Calculated properties

Q: What does PBEsol+DMFT at 600 K with a fixed double counting give for Ti₂V₁₀Ga₃Sb (space group Pmmm) (double counting: fixed, bands: pbesol, kelvin: 600)?
A: The DMFT magnetic-ion character of the band-edge states (lesser of the two edge values, 0 if there is no gap or a broad band defines it) is 0.00 % and the electronic heat capacity coefficient by DMFT is 109 mJ/(mol K²).

Task: estimate the PBEsol+DMFT result for TiW2Al6 (space group C222) (at 9 GPa).
Answer: electronic heat capacity coefficient 19.404 mJ/(mol K²)

Task: estimate the DFT-r2SCAN result for YNi₅B₂ (space group Immm).
Answer: energy above the convex hull 19 meV/atom, cohesion energy 5.40 eV/atom, Fermi-level density of states 0.49 per eV per atom, γ_band 9.28 mJ/(mol K²) and theoretical density 7.61 g/cc

Q: What does PBEsol+DMFT give for a sheet of Nb3ReSe8 (space group Cm) (1 layer)?
A: The electronic heat capacity coefficient is 19.60 mJ/(mol K²).

Task: estimate the DFT-r2SCAN result for Zr₃IrAu₂Zn₃ (space group P-62m).
Answer: energy above the convex hull 78 meV/atom, cohesion energy 4.49 eV/atom, Fermi-level density of states 0.51 per eV per atom, γ_band 10.80 mJ/(mol K²), theoretical density 11.1 g/cc and formation energy with SOC -0.571 eV/atom

Q: What does DFT-r2SCAN give for Mn2ZnC (space group P63/mmc)?
A: The energy above the convex hull is 20 meV/atom, the cohesion energy is 3.97 eV/atom, the Fermi-level density of states is 0.35 per eV per atom, the γ_band is 3.36 mJ/(mol K²) and the theoretical density is 6.80 g/cc.

Q: What does DFT-r2SCAN give for TaMo6 (space group C2/m)?
A: The energy above the convex hull is 6 meV/atom, the cohesion energy is 6.04 eV/atom, the Fermi-level density of states is 0.47 per eV per atom, the γ_band is 7.77 mJ/(mol K²), the theoretical density is 11.27 g/cc and the formation energy with SOC is -0.078 eV/atom.

Q: What does DFT-r2SCAN give for Pd₂AsSe (space group P2₁/c)?
A: The energy above the convex hull is 50 meV/atom, the cohesion energy is 3.73 eV/atom, the Fermi-level density of states is 0.46 per eV per atom, the γ_band is 4.36 mJ/(mol K²) and the theoretical density is 8.38 g/cc.

Q: What does r2SCAN, harmonic, at constant volume give for Ba₂H₃I (space group P-3m1) (element: H)?
A: The constant-volume heat capacity at 298 K (r2SCAN, harmonic approximation) is 105.0 J/(mol K).

Q: What does r2SCAN+rVV10 give for RbCuAmS3 (space group Cmcm)?
A: The energy above the convex hull is 0.0 meV/atom, the cohesion energy is 4.19 eV/atom, the Fermi-level density of states is 0.39 per eV per atom, the γ_band is 5.58 mJ/(mol K²), the theoretical density is 5.54 g/cc and the formation energy with SOC is -1.419 eV/atom.

Task: estimate the DFT-r2SCAN result for NaGeSbO₅ (space group C2/c).
Answer: heat capacity at constant volume (50 K) 21.6 J/(mol K), heat capacity at constant volume (100 K) 62.4 J/(mol K), heat capacity at constant volume (200 K) 116.8 J/(mol K), heat capacity at constant volume (298 K) 147.2 J/(mol K), heat capacity at constant volume (600 K) 181.6 J/(mol K) and heat capacity at constant volume (1000 K) 192.8 J/(mol K)

Q: What does DFT-r2SCAN give for Sc₅Zr₅Sb₆ (space group Amm2)?
A: The energy above the convex hull is 0.0 meV/atom, the cohesion energy is 4.90 eV/atom, the Fermi-level density of states is 0.50 per eV per atom, the γ_band is 18.9 mJ/(mol K²), the theoretical density is 6.42 g/cc and the formation energy with SOC is -0.904 eV/atom.